DFT results

r2SCAN with HSE06 band edges predicts that B on Si's site in Si(CN2)2 (Pn-3m) (in equilibrium with the phases into which the crystal would decompose) (remark: further charges may be stable; The perfect crystal gains by a distortion that a defect or a carrier set off in another calculation, so it is probably unstable at 0 K, and these numbers are for the undistorted form) has a formation energy in the 0 charge state with the Fermi level at the valence band maximum of 2.37 eV and a formation energy in the -1 charge state with the Fermi level at the valence band maximum of 3.94 eV. LDA predicts that KAlSi (P6₃/mmc) has an atomic volume of 27 Å³/atom. PBEsol predicts that the (1 1 1̄) surface of Zr₃SnO₈ (P2) has a surface energy σ of 1.3 J m⁻². PBEsol predicts that CsRbBr₂F₂ (I4mm) has a theoretical minimum direct band gap of 2.507 eV. PET-OMat-S (machine-learned potential) predicts that Hg₂BC₂ (I4/mmm) (remark: without LO-TO splitting) has a highest phonon wavenumber at q = 0 (without LO–TO splitting) of 1389 1/cm. r2SCAN predicts that BeAlAsTe (R3m) has a bulk modulus B0 of 67 GPa. r2SCAN gives MnRhSn (P6₃/mmc) a normalized volume derivative of the magnetic moment, (V/M)(dM/dV) of 0.34 and a bulk modulus under hydrostatic loading of 138 GPa. HSE06 predicts that CuCoP₂O₇ (P1) has a theoretical bandgap energy of 3.1 eV.